Calculated properties

When CrPb4 (space group No. 229) is calculated with DFT-HSE06 (remark: not the ground state), the total spin moment is 3.59 μB per formula unit.